DFT results

PET-OMat-S+D3(BJ) (machine-learned potential) predicts that C10H8Br2Fe in P21 (at 4 GPa) has a lowest optical phonon at the zone centre (negative if imaginary) of 51.84 cm⁻¹. vdW-DF2 predicts that BIr in P63/mmc has a density of states within about 0.4 eV of the Fermi level of 0.150 states/eV per atom. DFT (r2SCAN) gives ScZr3Sb2 in I4mm a plasma frequency of 3.47 eV, a rms Fermi velocity of 3.26 ×10⁵ m/s, a resistivity times mean free path of 15.1 ×10⁻¹⁶ Ω m², a lowest plasma frequency of 2.52 eV, a highest plasma frequency of 3.86 eV and a resistivity times mean free path along best axis of 12.6 ×10⁻¹⁶ Ω m². r2SCAN + SOC gives holes in AgCuHgGeSe4 in I-4 (remark: The undoped crystal's own electrons and holes change the coefficient by 10 μV/K or more up to 10¹⁹ per cm³ at 300 K, up to 10²⁰ at 600 K and up to 10²⁰ at 900 K, and the second set's often at heavier doping and lower temperature too. Those values, of which some even have their sign reversed, hang on the gap, and on giving electrons and holes the same relaxation time. r2SCAN can close a real gap) a highest power factor over relaxation time (300 K) of 13 ×10¹⁰ W/(m K² s), a highest power factor over relaxation time (600 K) of 39 ×10¹⁰ W/(m K² s) and a highest power factor over relaxation time (900 K) of 63 ×10¹⁰ W/(m K² s). r2SCAN+rVV10 predicts that Cs2HgI4 in P21/m has a formation energy of -1.2 eV/atom. r2SCAN+U gives orthorhombic perovskite O3ScV a mean on site force constant (Sc) of 214 N/m, a mean on site force constant (V) of 332 N/m and a mean on site force constant (O) of 202 N/m. r2SCAN + SOC gives BaMgS2 in Pnma a r2SCAN gap with the coupling of 2.77 eV. DFT (r2SCAN) gives MgPd2Sr in R-3m a density of 5.810 g/cm³, a mean distance to the nearest neighbour of 2.781 Å, a lattice constant a of 4.554 Å, a lattice constant c of 15.51 Å and a mean distance from the Pd site to its 7 nearest neighbours of 2.796 Å. DFT (r2SCAN) predicts that CsTlIn2Br4 in P2/m has a volume of 40 Å³/atom. DFT (r2SCAN) predicts that AuSnZr6 in Pm-3 has an elastic constant (C11) of 226 GPa, an elastic constant (C12) of 58.3 GPa and an elastic constant (C44) of 53.6 GPa. r2SCAN+rVV10 predicts that amorphous Al–Si–O–N (22.4 at.% Al, 17.6 at.% Si, 42.6 at.% O and 17.4 at.% N) (remark: a learned potential made the glass; this method failed its lab check; its conductivities tend to be low) has a Allen-Feldman thermal conductivity at 300 K of 1.27 W/(m K) and a thermal diffusivity at 300 K of 0.573 mm²/s. DFT (LDA) predicts that Ba2F6Pb in Immm (biaxial ε_∥ = +1.6%, (010) plane) has a theoretical band gap of 4.7 eV.